First-principles data

GaS (space group P63mc) was studied in PET-OMat-S+D3(BJ) (machine-learned potential), where its unit-cell volume equals 343.0 Å³, its number of atoms in the cell equals 16 and its volume per atom equals 21.44 Å³.
LuScF6 (space group P-3m1) was studied in SevenNet-l3i5+D3(BJ) (machine-learned potential), where its unit-cell volume equals 103.4 Å³ and its number of formula units Z equals 1.